First-principles data

Formula; Symmetry; Method; Conventional cell volume (Z = 4) [Å³]; Volume per atom [Å³]
GeSe2; Pa-3, no. 205; DFT-HSE06; 304.4; 25.37